| crystal | space group | case | method | calculated density [g cm⁻³] | atomisation energy per atom [eV/atom] | D(E_F) [per eV per atom] |
|---|---|---|---|---|---|---|
| Re5C2 | P-3m1 | no spin | r2SCAN | 18.81 | 7.49 | 0.511 |